| Compound | Space group | System | experiment | Method | Remark | Result |
|---|---|---|---|---|---|---|
| Ti3Te2O12 | R-3 | (10-14) facet | - | r2SCAN meta-GGA | - | surface energy 0.9 J/m² |
| C4H8GeO8 | P21/c | - | - | r2SCAN+rVV10 | - | electron mass (at 23° from [10−1]) 3.7 m_e; electron mass (along b) 7.6 m_e; electron mass (at 28° from [101]) 30 m_e |
| calcium magnesium oxide Ca3MgO4 | P4/mmm | - | - | r2SCAN meta-GGA | - | mean Bader basin volume (Ca) 11.2 Å³; mean Bader basin volume (Mg) 5.4 Å³; mean Bader basin volume (O) 15.9 Å³ |
| La2MgGa7 | P-4m2 | (112) surface, ending in 2 Ga over La2MgGa3 | - | r2SCAN meta-GGA | - | work function 4.0 eV |
| Ge3O4 | Pbam | applied [100]–[010] shear of +3.38% | - | GGA-PBEsol | - | theoretical smallest direct gap 1.519 eV |
| β-LiAsSe2 | - | V_Se defect, 4a (0.01, 0.26, 0.52) | - | r2SCAN with HSE06 band edges | further charges may be stable | unpaired electrons (charge +2) 0.00; unpaired electrons (charge +1) 1; unpaired electrons (charge 0) 0.00 |
| NaCaAlH6 | F-43m | - | - | r2SCAN meta-GGA | - | energy above hull 20 meV/atom; cohesive energy 2.65 eV/atom; density 1.75 g/cm³ |
| orthorhombic inverse perovskite Ca3GeO | Pnma | - | - | r2SCAN + SOC | The undoped crystal's own electrons and holes change the coefficient by 10 μV/K or more up to 10¹⁸ per cm³ at 600 K and up to 10¹⁹ at 900 K, and the second set's often at heavier doping and lower temperature too. Those values hang on the gap, and on giving electrons and holes the same relaxation time. r2SCAN usually makes a gap too narrow. HSE06 gives these bands a gap of 0.65 eV | undoped conductivity over relaxation time (a, 300 K) 0.00073 ×10¹⁸ per Ω m s; undoped conductivity over relaxation time (a, 600 K) 0.094 ×10¹⁸ per Ω m s; undoped conductivity over relaxation time (a, 900 K) 0.62 ×10¹⁸ per Ω m s |
| Mn-Fe-Ga-Al compound Mn2FeGaAl2 | Pmmm | - | - | r2SCAN meta-GGA | - | net moment 0.0 μB per atom |
| double perovskite MnNiTb2O6 | - | at a temperature of 600 K | - | r2SCAN+U | - | median free path (heat carriers) 28 nm; median speed (heat carriers) 3.0 km/s; median lifetime (heat carriers) 8.0 ps |
| δ-Al3Ni2 | P-3m1 | Zr substituting for Al (6-fold site), 1 in 18 | - | rev-vdW-DF2 | doubtful: it includes the strain energy of another functional's geometry | substitution energy 1.3 eV |
| CsMg3ZnAs3 | Pmm2 | - | - | r2SCAN+rVV10 | - | theoretical band gap 1.4 eV |
| C12H6MnN2O4 | C2/c | - | - | r2SCAN+rVV10 shifted to the HSE06 gap | - | refractive index at 589 nm (nearly perpendicular to the ab plane) 1.59; refractive index at 589 nm (along b) 1.90; refractive index at 589 nm (at 9° from a) 2.00 |
| tin selenide SnSe2 | C2/m | (20-1) facet | - | r2SCAN+rVV10 | - | surface ionization energy 5.7 eV |
| gallium telluride GaTe | C2/m | - | GaTe (monoclinic, C2/m): hole mass 1.34 m_e | r2SCAN+rVV10 | - | hole mass (at 10° from [10−1]) 0.14 m_e; hole mass (along b) 0.61 m_e; hole mass (at 17° from [101]) 0.80 m_e |
| copper iron indium selenide CuFe2InSe4 | I-42m | - | - | r2SCAN+U and PBEsol+U | - | largest shear thickness coupling k2 0.1 %; largest clamped film e31f 0.05 C/m²; largest harvesting figure 0.02 GPa |
| La-Zn-Sn compound La3Zn2Sn | P4/mmm | - | - | GGA-PBEsol | - | lowest optical phonon at the zone centre (negative if imaginary) 55.78 cm⁻¹ |
| Cd2HgTe2Se | Cmc21 | - | - | r2SCAN + SOC | The undoped crystal's own electrons and holes change the coefficient by 10 μV/K or more up to 10¹⁸ per cm³ at 600 K and up to 10¹⁹ at 900 K, and the second set's often at heavier doping and lower temperature too. Those values, of which some even have their sign reversed, hang on the gap, and on giving electrons and holes the same relaxation time. r2SCAN usually makes a gap too narrow. HSE06 gives these bands a gap of 0.78 eV | undoped Seebeck coefficient (300 K) -616 μV/K; undoped Seebeck coefficient (600 K) -309 μV/K; undoped Seebeck coefficient (900 K) -209 μV/K |
| NbAu2Ag | P4/mmm | - | - | PBEsol+DMFT | - | largest lasting moment of a d shell in the paramagnet 0.176 μB; largest instantaneous moment of a d shell 1.770 μB; mass enhancement of the quasiparticles 1.099 |
| Mo-Ni-Pt compound Mo2NiPt8 | C2/m | - | - | r2SCAN meta-GGA | - | magnetisation 0.075 T; spin polarisation at Fermi level -9 % |
| strontium zinc oxide Sr3ZnO | Pm-3m | - | - | MACE-MPA-0 (machine-learned potential) | - | volume 28 Å³ per atom |
| radium aluminum oxide Ra3AlO5 | I4/mcm | - | - | r2SCAN meta-GGA | - | plasma frequency 1.37 eV; rms Fermi velocity 1.62 ×10⁵ m/s; resistivity times mean free path 47.9 ×10⁻¹⁶ Ω m²; lowest plasma frequency 0.82 eV; highest plasma frequency 1.57 eV; resistivity times mean free path along best axis 38.8 ×10⁻¹⁶ Ω m² |
| Ta-Co-Au compound TaCoAu | I4mm | - | - | r2SCAN meta-GGA | - | unscreened plasma energy of free electrons 1.60 eV; lowest plasmon 13.28 eV; sunlight absorbed by an opaque piece 46 %; daylight through a 10 nm film 13 %; mean interband ε2 from 800 to 2500 nm 21 |
| amorphous Co84Ta16 | - | - | - | r2SCAN meta-GGA | a learned potential made the glass; some cells are partly ordered | density 10.9 g/cm³ |